First-principles data

formula; space group; system; theory; result
TiCu2; P6/mmm; -; PET-OMat-S (machine-learned potential); "elastic constant C44 37.56 GPa; Poisson's ratio (Hill average) 0.306; longitudinal speed of sound in a polycrystal 5.450 km/s; transverse speed of sound in a polycrystal 2.884 km/s; elastic Debye temperature 405.9 K"
BCa3O3Sb; P6_3/mmc, No. 194; -; PET-OMat-S (machine-learned potential); "elastic constant C44 26.25 GPa; Poisson's ratio (Hill average) 0.243; longitudinal speed of sound in a polycrystal 5.638 km/s; transverse speed of sound in a polycrystal 3.284 km/s; elastic Debye temperature 408.8 K"
Hg2MgTe3; P-3m1, No. 164; -; PET-OMAD-S (machine-learned potential); "elastic constant C44 9.91 GPa; Poisson's ratio (Hill average) 0.388; longitudinal speed of sound in a polycrystal 2.751 km/s; transverse speed of sound in a polycrystal 1.177 km/s; elastic Debye temperature 132.3 K"
ZnRhTe; F-43m; -; PBEsol; "elastic constant C44 23.29 GPa; Poisson's ratio (Hill average) 0.416; longitudinal speed of sound in a polycrystal 4.157 km/s; transverse speed of sound in a polycrystal 1.578 km/s; elastic Debye temperature 200.2 K"
H2HfS; R3m, No. 160; -; PET-OMAD-S (machine-learned potential); "elastic constant C44 83.91 GPa; Poisson's ratio (Hill average) 0.207; longitudinal speed of sound in a polycrystal 5.622 km/s; transverse speed of sound in a polycrystal 3.418 km/s; elastic Debye temperature 511.6 K"
Ru3V2; I4/mmm, No. 139; -; PET-OMat-S (machine-learned potential); "elastic constant C44 78.85 GPa; Poisson's ratio (Hill average) 0.327; longitudinal speed of sound in a polycrystal 6.011 km/s; transverse speed of sound in a polycrystal 3.046 km/s; elastic Debye temperature 423.3 K"
Kr; Fm-3m, No. 225; -; LDA; "elastic constant C44 4.54 GPa; Poisson's ratio (Hill average) 0.297"
TiAl2Si; I-4m2; -; MACE-MPA-0 (machine-learned potential); "elastic constant C44 92.36 GPa; Poisson's ratio (Hill average) 0.210; longitudinal speed of sound in a polycrystal 7.972 km/s; transverse speed of sound in a polycrystal 4.829 km/s; elastic Debye temperature 646.8 K"
Zn4InGaO7; P63/mmc; -; MACE-MPA-0+D3(BJ) (machine-learned potential); "elastic constant C44 41.94 GPa; Poisson's ratio (Hill average) 0.354; longitudinal speed of sound in a polycrystal 5.916 km/s; transverse speed of sound in a polycrystal 2.813 km/s; elastic Debye temperature 410.3 K"
Al2CuTi3; P3m1, No. 156; -; EAM (force field); "elastic constant C44 18.91 GPa; Poisson's ratio (Hill average) 0.354"
KHI2; I4/mcm; -; PET-OMat-S (machine-learned potential); "elastic constant C44 3.35 GPa; Poisson's ratio (Hill average) 0.280; longitudinal speed of sound in a polycrystal 2.150 km/s; transverse speed of sound in a polycrystal 1.188 km/s; elastic Debye temperature 118.2 K"
ordered FeSn0.5Si0.5; P4/mmm, No. 123; lattice parameters set to Fe2GaSi values; MACE-MPA-0 (machine-learned potential); "elastic constant C44 182.7 GPa; Poisson's ratio (Hill average) 0.302; longitudinal speed of sound in a polycrystal 7.753 km/s; transverse speed of sound in a polycrystal 4.126 km/s; elastic Debye temperature 613.8 K"
As3Co4PS3Se; R3, No. 146; -; PET-OMat-S (machine-learned potential); "elastic constant C44 112.7 GPa; highest zone-centre vibration of the computed cell 382.8 cm⁻¹; energy of mixing from Co4P4SeS3 and Co4As4SeS3 in the R3 structure -4.144 meV/atom; Poisson's ratio (Hill average) 0.205; longitudinal speed of sound in a polycrystal 6.424 km/s; transverse speed of sound in a polycrystal 3.915 km/s"
AuINi2O6; R3, No. 146; lattice parameters set to AgNi2IO6 values; PET-OMat-S (machine-learned potential); "elastic constant C44 17.90 GPa; Poisson's ratio (Hill average) 0.378; longitudinal speed of sound in a polycrystal 4.690 km/s; transverse speed of sound in a polycrystal 2.077 km/s; elastic Debye temperature 305.2 K"
Pb2TiBiSe6; R-3; -; PET-OMat-S (machine-learned potential); "elastic constant C44 19.68 GPa; Poisson's ratio (Hill average) 0.340; longitudinal speed of sound in a polycrystal 2.861 km/s; transverse speed of sound in a polycrystal 1.410 km/s; elastic Debye temperature 153.2 K"
BGa5InP7; R3m, No. 160; -; PET-OMAD-S (machine-learned potential); "elastic constant C44 40.29 GPa; Poisson's ratio (Hill average) 0.270; Vickers hardness (empirical estimate) 6.660 GPa; longitudinal speed of sound in a polycrystal 5.772 km/s; transverse speed of sound in a polycrystal 3.242 km/s; elastic Debye temperature 398.8 K"
Ge2In4La2Ni; I4/mmm, No. 139; -; MACE-MPA-0 (machine-learned potential); "elastic constant C44 26.34 GPa; Poisson's ratio (Hill average) 0.283; longitudinal speed of sound in a polycrystal 3.918 km/s; transverse speed of sound in a polycrystal 2.155 km/s; elastic Debye temperature 246.3 K"
BaFeO6Rh; P312, No. 149; -; MACE-MPA-0 (machine-learned potential); "elastic constant C44 22.25 GPa; Poisson's ratio (Hill average) 0.325; longitudinal speed of sound in a polycrystal 4.657 km/s; transverse speed of sound in a polycrystal 2.370 km/s; elastic Debye temperature 318.5 K"
Mg2PtSn; P4/mmm, No. 123; -; PET-MAD-S 1.6 (machine-learned potential); "elastic constant C44 14.36 GPa; Poisson's ratio (Hill average) 0.363; longitudinal speed of sound in a polycrystal 3.315 km/s; transverse speed of sound in a polycrystal 1.536 km/s; elastic Debye temperature 192.3 K"
AlBNa2O4; I-4, No. 82; -; SevenNet-l3i5 (machine-learned potential); "elastic constant C44 78.89 GPa; Poisson's ratio (Hill average) 0.266; longitudinal speed of sound in a polycrystal 7.786 km/s; transverse speed of sound in a polycrystal 4.394 km/s; elastic Debye temperature 661.6 K"
Zn2GaAl2; I4/mmm; -; PET-MAD-S 1.6 (machine-learned potential); "elastic constant C44 1.12 GPa; Poisson's ratio (Hill average) 0.433"
Cl6K2NaY; R-3, No. 148; -; PBEsol; "elastic constant C44 4.07 GPa; highest zone-centre vibration of the computed cell 273.8 cm⁻¹"
InLu2OZr; P4/mmm, No. 123; -; MACE-MPA-0 (machine-learned potential); "elastic constant C44 56.30 GPa; Poisson's ratio (Hill average) 0.277; longitudinal speed of sound in a polycrystal 4.156 km/s; transverse speed of sound in a polycrystal 2.307 km/s; elastic Debye temperature 281.5 K"
CuMgRuSn; F-43m, No. 216; -; HSE06; "elastic constant C44 83.03 GPa; Poisson's ratio (Hill average) 0.373"
Al2Cu3Mo; P4/mmm, No. 123; -; PET-OMat-S (machine-learned potential); "elastic constant C44 104.6 GPa; Poisson's ratio (Hill average) 0.359; longitudinal speed of sound in a polycrystal 5.394 km/s; transverse speed of sound in a polycrystal 2.528 km/s; elastic Debye temperature 357.8 K"
NbTa2; P4/nmm, No. 129; -; PET-OMat-S (machine-learned potential); "elastic constant C44 6.05 GPa; Poisson's ratio (Hill average) 0.457; longitudinal speed of sound in a polycrystal 3.830 km/s; transverse speed of sound in a polycrystal 1.080 km/s; elastic Debye temperature 139.2 K"
Cu3ORbSe; P3m1, No. 156; -; MACE-MPA-0 (machine-learned potential); "elastic constant C44 4.32 GPa; Poisson's ratio (Hill average) 0.409; longitudinal speed of sound in a polycrystal 2.560 km/s; transverse speed of sound in a polycrystal 1.004 km/s; elastic Debye temperature 117.7 K"
Hg6STe5; P3m1; -; PBEsol; "elastic constant C44 11.30 GPa; Poisson's ratio (Hill average) 0.362; longitudinal speed of sound in a polycrystal 2.773 km/s; transverse speed of sound in a polycrystal 1.288 km/s; elastic Debye temperature 134.5 K"
Ge7Nb10; P-31m, No. 162; -; PET-MAD-S 1.6 (machine-learned potential); "elastic constant C44 87.12 GPa; Poisson's ratio (Hill average) 0.254; longitudinal speed of sound in a polycrystal 5.852 km/s; transverse speed of sound in a polycrystal 3.362 km/s; elastic Debye temperature 434.0 K"
CsF6LiZr; P312, No. 149; -; PET-MAD-S 1.6 (machine-learned potential); "elastic constant C44 12.39 GPa; Poisson's ratio (Hill average) 0.322; longitudinal speed of sound in a polycrystal 3.472 km/s; transverse speed of sound in a polycrystal 1.780 km/s; elastic Debye temperature 224.5 K"
AlO6Pb2Ta; R-3, No. 148; -; MACE-MPA-0 (machine-learned potential); "elastic constant C44 71.87 GPa; Poisson's ratio (Hill average) 0.292; longitudinal speed of sound in a polycrystal 5.362 km/s; transverse speed of sound in a polycrystal 2.907 km/s; elastic Debye temperature 415.7 K"
Al2CoLaLi; P4/mmm, No. 123; -; SevenNet-l3i5 (machine-learned potential); "elastic constant C44 26.08 GPa; Poisson's ratio (Hill average) 0.339; longitudinal speed of sound in a polycrystal 4.647 km/s; transverse speed of sound in a polycrystal 2.294 km/s; elastic Debye temperature 287.4 K"